First-principles data

Ca$_3$GaN (space group Pm$\bar{3}$m)
functional: r2SCAN+D3(BJ)
conventional cell volume: 112.9 Å³
number of atoms in the cell: 5

CoZrN$_2$Cl (space group F222)
functional: PBEsol
conventional cell volume (Z = 4): 292.6 Å³
volume per atom: 14.63 Å³

MnFeTiO$_5$ (space group Cm)
functional: PBEsol
unit-cell volume (32 atoms): 354.7 Å³

C3H3AgN2 (space group Pbca)
functional: r2SCAN+rVV10
cell volume V: 775.4 Å³
number of formula units Z: 8

Mn$_3$As (space group Pm$\bar{3}$n)
functional: PBEsol
cell volume V (Z = 2): 89.91 Å³

TaMo$_4$CN$_4$ (space group P$\bar{6}$m2)
functional: PBE
conventional cell volume (10 atoms): 103.5 Å³

manganese dioxide (MnO$_2$) (space group Pnnm)
functional: PBE+D3(BJ)
remark: not the ground state
unit cell volume (Z = 2): 56.14 Å³

Li$_4$Ta$_3$W$_4$Re$_3$N$_{16}$ (space group Amm2)
functional: PBEsol
unit cell volume: 589.2 Å³
number of atoms in the cell: 60

MgLa$_6$Sn (space group P4/mmm)
functional: r2SCAN
unit cell volume: 263.9 Å³
number of formula units Z: 1

beta1-trinickel silicide
functional: LDA
unit-cell volume (Z = 1): 40.31 Å³

Ti$_2$Mo$_5$ (space group C2/m)
functional: PBEsol
volume of the unit cell (Z = 2): 214.1 Å³

MgSc$_2$Pt$_2$ (space group Immm)
functional: PBEsol
conventional cell volume (Z = 2): 184.6 Å³

Cs$_2$BaSnI$_6$ (space group P4/m)
functional: PBEsol
unit-cell volume (10 atoms): 495.2 Å³

TiSiC2 (space group P63mc)
functional: PBE
unit-cell volume (Z = 2): 94.69 Å³
volume per atom: 11.84 Å³

AlHTe (space group Immm)
functional: r2SCAN+rVV10
cell volume (Z = 4): 351.6 Å³

Gd$_2$MnNi$_2$ (space group Immm)
functional: MACE-MPA-0 (machine-learned potential)
remark: doubtful: it relaxed to a cell whose proportions differ from the given one's by over 8%
unit-cell volume (10 atoms): 192.1 Å³